{"formula": "monoclinic In₂Sc₂As₃F₃", "sg": "C2", "xc": "r²SCAN", "mean distance from the As site to its 4 nearest neighbours [Å]": 2.671}